r²SCAN run on CoScC2 (P4/nmm, no. 129) finished: density = 5.31 g/cm³, energy above competing phases = 9 meV/atom, cohesive energy = 6.34 eV/atom, states at Fermi level = 0.11 per eV per atom